Calculated properties

Q: What does r²SCAN give for lithium pyroarsenate (Li4As2O7) (P-1, No. 2)?
A: The electronic permittivity by r2SCAN is 2.62.

Q: What does r²SCAN give for lithium orthotitanate (Li4TiO4) (Cmcm, No. 63)?
A: The volume is 9.9 Å³/atom.